CdZn3S4 in P-43m, Cd vacancy, in the growth that favours it most; r²SCAN with HSE06 band edges (remark: further charges may be stable); E_form (EF at midgap): 1.50 eV
ordered AgAlTe₀.₅S₁.₅ in C2, H interstitial defect, growth conditions most conducive to defect formation; r²SCAN with HSE06 band edges; E_form (EF at midgap): 1.58 eV